Calculated properties

We ran r2SCAN+rVV10 on rhombohedral NaIrS₂ in R3̄m, rhombohedral and found that its density ρ is 6.66 g/cm3, its E_compound − E_competing phases is 15 meV/atom and its atomisation energy per atom is 4.55 eV atom⁻¹.
When Sr3CaZn2N4 in Amm2 is calculated with PBEsol (remark: doubtful), the mean high-frequency relative permittivity is 6.493 and the long-wavelength index of refraction (isotropic average) is 2.548.
We ran r²SCAN on tetragonal Ca₂BN₂ in I4/mmm, tetragonal and found that its energy change from FM to the most stable non-FM ordering is 21.6 meV per magnetic atom.
We ran LDA on hexagonal ZrMoNb₂N₄ in P6̄m2, hexagonal (remark: doubtful: it includes the strain energy of another functional's geometry) and found that its formation energy is -1.43 eV atom⁻¹.
We ran r2SCAN+rVV10 with independent particles and HSE06's gap, at 589 nm on triclinic Rb₇NaZn₂O₆ in P1̄, triclinic and found that its Δn at 589 nm (for hν < direct E_g) is 0.069 and its index of refraction at λ = 589 nm (if hν is below the direct bandgap) is 1.80.
When NbNiB2 in Pnma is calculated with r2SCAN, Reuss's bound at 300 K, the bulk modulus (Reuss bound) at 300 K calculated with r²SCAN is 273.9 GPa.
When CrCoB8 in P2/m (no spin) is calculated with r²SCAN, the density ρ is 4.54 g/cm3, the atomisation energy per atom is 5.92 eV atom⁻¹ and the DOS at E_F is 0.35 per eV per atom.
We ran r2SCAN+D4 on LiH2PO2 in C2/m and found that its formation energy is -1.49 eV atom⁻¹.
When L21 TaNi₂Ga is calculated with r²SCAN, the mean density of states in a window of roughly ±0.2 eV centred on E_F is 0.503 states/eV per atom and the ⟨v_F⟩ is 3.993 10⁵ m/s.
We ran MEAM (force field) on trigonal Fe₂Ni(0001) surface in P3̄m1, trigonal (12.1 Å film) and found that its surface energy per unit area is 2.29 J m-2.
When hexagonal Pb₃MgO₄ in P6₃/m, hexagonal is calculated with r²SCAN, the volume is 21.4 Å³ per atom.
When rhombohedral NbTaC₂ in R3̄m, rhombohedral is calculated with LAK, the mean density of states in a window of roughly ±0.2 eV centred on E_F is 0.319 states/eV per atom and the ⟨v_F⟩ is 7.969 10⁵ m/s.
We ran r²SCAN on Cs4MgBr6 in R-3c and found that its r2SCAN electronic dielectric constant is 2.66.
When SmRhIn5 in P4/mmm is calculated with r²SCAN (remark: 4f moments left out), the net magnetization is 0.00 Bohr magnetons per atom.
We ran Boltzmann equation in r2SCAN+rVV10 on monoclinic CsIn₃Al₂Te₈ in C2/m, monoclinic (temperature: 300) and found that its average lattice thermal conductivity at 300 K from the Boltzmann transport equation with r2SCAN is 0.65 W m-1 K-1, its lattice thermal conductivity along the least conductive direction at 300 K (BTE, r2SCAN) is 0.26 W m-1 K-1 and its κ_L anisotropy (max/min) at 300 K from the r²SCAN phonon BTE is 4.98.
When hexagonal Li₃OI in P6₃/mmc, hexagonal is calculated with PBE, the density ρ is 2.94 g/cm3, the E_compound − E_competing phases is 81 meV/atom and the atomisation energy per atom is 3.37 eV atom⁻¹.